DFT results

| Compound | Space group | Method | Elastic constant C11 [GPa] | Elastic constant C12 [GPa] | Elastic constant C13 [GPa] | Elastic constant C33 [GPa] | Elastic constant C44 [GPa] | Elastic constant C66 [GPa] |
|---|---|---|---|---|---|---|---|---|
| Sr2MgRh4P3 | P-4m2, tetragonal | r2SCAN | 186 | 91.9 | 100 | 187 | 61.8 | 67.4 |